Computed values

Ni4NbGe2 [No. 136] by DFT (r2SCAN) => L* value 78, a* coordinate in CIELAB color space 2, CIELAB b* 3, C* 3
PdNiF6 [R-3] by WC => net magnetic moment μ 0.2 μ_B/atom [observed: saturation moment per atom = 0.177 μB (LiSbF6 type, 4.2 K, magnetization vs 1/H)]
hexagonal AuSn(0001)/cubic ZrO2(111) by r²SCAN+rVV10 => shortest interatomic distance across the interface 2.20 Å
AlInAs2 [No. 33] by DFT (r2SCAN) => net magnetic moment μ 0.0 μ_B/atom
MnMg2Te3 [No. 9], (33-1) face, top layer MnMg2Te3, then MnMg2Te3, from the bulk band edges by r²SCAN+rVV10 => CBM depth below vacuum 3.4 eV
C14H11LiO4 [No. 2], Cl_O center, atomic position 2i: 0.34, 0.28, 0.1 by DD-RSH-CAM => (0/+) CTL above the VBM 3.61 eV, (0/+) CTL below the CBM 2.53 eV, (-/0) CTL above the VBM 5.70 eV, (-/0) CTL below the CBM 0.44 eV
cubic PbF2(111)/rhombohedral KSmS2(0001) junction by r²SCAN+rVV10 with HSE06 band edges (remark: 4f levels left out) => valence band offset ΔE_v (positive if lower in the substrate) -3.32 eV, conduction band offset ΔE_c (positive if lower in the substrate) -0.982 eV
Ni2Y2Se [No. 166] by DFT (r2SCAN) => Y 4d projected DOS at the Fermi level (states/eV per Y atom) 0.41, Ni 3d projected DOS at the Fermi level (states/eV per Ni atom) 0.79, Se 4p projected DOS at the Fermi level (states/eV per Se atom) 0.048
Sr3Ga2Sb4 [C2/c] by r²SCAN+rVV10 => max. phonon frequency 213 cm⁻¹, highest zone-center longitudinal optical phonon frequency 213 cm⁻¹, phonon band centre 112 cm⁻¹, Debye temperature from the first moment of the phonon density of states 214 K, largest gap in the vibrational density of states (VDOS) 9 cm⁻¹, ZPE 20.8 meV per atom
trirutile MgSb2O6(001)/rhombohedral BaSnF6(01-12) by r²SCAN+rVV10 => interfacial work of separation 1.29 J m-2, shortest interatomic distance across the interface 1.95 Å, interface dipole 0.962 eV
PtNiGeSi [P4mm] by PET-OMat-S (machine-learned potential) (remark: without LO-TO splitting) => highest-frequency Γ mode without LO–TO splitting 373 cm⁻¹
Pd12WMg3 [No. 123] by DFT (r2SCAN) => W 5d projected DOS at the Fermi level (states/eV per W atom) 0.72, Pd 4d projected DOS at the Fermi level (states/eV per Pd atom) 0.66
Ga2In2Sb3As [No. 156], +3% equibiaxial strain in (0001) by PET-MAD-S 1.6 (machine-learned potential) (remark: without LO-TO splitting) => highest-frequency Γ mode without LO–TO splitting 216 cm⁻¹
GaFeVC [No. 164] by DFT (r2SCAN) => V 3d projected DOS at the Fermi level (states/eV per V atom) 0.88, Fe 3d projected DOS at the Fermi level (states/eV per Fe atom) 0.52, Ga 4s projected DOS at the Fermi level (states/eV per Ga atom) 0.013, Ga 4p projected DOS at the Fermi level (states/eV per Ga atom) 0.092, C 2p projected DOS at the Fermi level (states/eV per C atom) 0.057
Cu5Cr2TiO8 [C2/m] by r²SCAN+U (remark: the magnetic order is undecided) => largest atomic magnetic moment 2.37 Bohr magnetons, μ_0M 0.32 T, energy change from FM to the most stable non-FM ordering -40 meV per magnetic atom
Au6Zn12Sn [R-3m], 119Sn Mössbauer spectrum by DFT (r2SCAN) => Sn IS vs. CaSnO3 or SnO2 2.91 mm/s, Mössbauer quadrupole splitting of tin 1.85 mm/s, EFG tensor eigenvalue V_zz for Sn -22.3 ×10²¹ V/m², electric field gradient asymmetry η at the tin nucleus 0.00
AlInBa2O5 [No. 194], n-type carriers by r²SCAN+SOC => thermopower at 600 K for a doping level of 1e+18 cm⁻³ -490 μV/K, thermopower at 600 K for a doping level of 1e+19 cm⁻³ -295 μV/K, thermopower at 600 K for a doping level of 1e+20 cm⁻³ -120 μV/K
CdK2O2 [No. 60], V_Cd center by r²SCAN with HSE06 band edges => zero-phonon line (ZPL) for electron capture at q = -1 0.88 eV, d_FC (electron capture, initial charge state -1) 0.68 eV, ⟨ħω⟩ (e⁻ capture, initial q = -1) 41 meV, classical barrier for nonradiative electron capture in the -1 charge state 0.01 eV
Pd5ScB [No. 123] by DFT (r2SCAN) => magnitude of the B quadrupole coupling constant 0.053 MHz, highest B NQR frequency 0.027 MHz
Ni3Pt [No. 166], [1-100]–[0001] shear strain: +4.5% by vdW-DF2 => mean density of states in a window of roughly ±0.2 eV centred on E_F 1.702 states/eV per atom, average Fermi velocity 2.448 10⁵ m/s, spin polarisation in the vicinity of the Fermi level -75.63 %, largest local spin magnetic moment μ_spin 0.705 Bohr magnetons, strain energy 5.409 meV per atom, shearing stress 2.891 GPa
Na2CrMoO4 [P2/m], W substituting for Mo, 1 in 4 by DFT (r2SCAN) (remark: doubtful) => lattice constant a 5.396 Å, unit-cell parameter b 2.971 Å, c-axis lattice parameter 5.629 Å, avg. dopant–NN distance (6 neighbors) 2.134 Å, change in average atomic volume 0.950 %
SnNi2Nb2 [No. 65] by DFT (r2SCAN) => B_0 172 GPa
SrSiN2 [No. 14], O_N center, 4e site (0.29, 0.09, 0.92) by hybrid DFT (HSE06) => (-/+) CTL above the VBM 3.07 eV, (-/+) CTL below the CBM 1.00 eV
Cu2MgSc [No. 225] by DFT (r2SCAN) => imaginary part of the interband dielectric function at 3 eV 9.3, imaginary part of the interband dielectric function at 5 eV 8.2